Calculated properties

Formula, Space group, System, Functional, Remark, Result
wurtzite AlN, No. 186, Al-site Ge, HSE06, -, net spin moment (charge +1) 0 μB; net spin moment (charge -1) 0 μB
Ge3O4, No. 135, "O-site Cl, site 8g at 0.33 0.83 0.25", r2SCAN with HSE06 band edges, -, zero phonon line (hole capture at charge 0) 2.22 eV; relaxation energy (hole capture at charge 0) 0.69 eV; mean phonon energy (hole capture at charge 0) 41 meV; lower bound on the Huang Rhys factor (hole capture at charge 0) 16.9; classical barrier to nonradiative capture (hole capture at charge 0) 0.83 eV; emission peak if radiative (hole capture at charge 0) 1.52 eV
Ba3Pd3Al, No. 63, -, r2SCAN, -, absorption of a small sphere in water (400 to 700 nm) 26 μm²/μm³; absorption of a small sphere in water (700 to 1350 nm) 7.8 μm²/μm³
MgCd2HgS4, No. 121, -1% biaxial strain in the (001) plane, r2SCAN, -, lowest optical phonon at the zone centre (negative if imaginary) 40.66 cm⁻¹; mean electronic relative permittivity 5.501; long-wavelength refractive index (mean over directions) 2.345
Gd2IrO6, No. 19, -, r2SCAN, without LO-TO splitting, highest zone-center phonon frequency 750 cm⁻¹
BaPt2As, No. 122, -, OFR2, -, volume 27.1 Å³ per atom
KNbS2, P63/mmc, Nb vacancy, r2SCAN with HSE06 band edges, further charges may be stable, unpaired electrons (charge 0) 1; unpaired electrons (charge -1) 2
BaCa2MgSi2O8, No. 164, hole carriers, HSE06 + SOC, -, Seebeck coefficient at 900 K (doping 1e+18 per cm³) 834 μV/K; Seebeck coefficient at 900 K (doping 1e+19 per cm³) 636 μV/K; Seebeck coefficient at 900 K (doping 1e+20 per cm³) 439 μV/K; Seebeck coefficient at 900 K (doping 1e+21 per cm³) 248 μV/K